compound & symmetry & theory & result \\
\hline
Ag2Au2SnPbO4 & C2 & r2SCAN & unit-cell volume (Z = 2) 347.3 Å³ \\
SnGeN$_2$ & Ima2 & PBEsol & unit-cell volume 221.0 Å³; number of formula units Z 4; volume per atom 13.81 Å³ \\
Cr$_4$Al & I4/m & PBEsol & unit-cell volume (Z = 2) 116.6 Å³ \\
Y$_4$Ni$_3$PtSb$_4$ & P$\bar{4}$3m & PBE & unit-cell volume 266.4 Å³; number of atoms in the cell 12 \\
NaAl5Ti2O12 & Pbam & r2SCAN & unit-cell volume 406.0 Å³; number of atoms in the cell 40 \\
FeIr$_5$Al$_6$ & Cmmm & r2SCAN & unit-cell volume (24 atoms) 313.9 Å³ \\
K$_2$PdF$_3$I & Amm2 & PBEsol & unit-cell volume 293.0 Å³; number of formula units Z 2 \\
ordered In$_{0.4}$Ga$_{0.4}$Al$_{0.2}$As & I$\bar{4}$m2 & HSE06 & unit-cell volume (20 atoms) 500.7 Å³ \\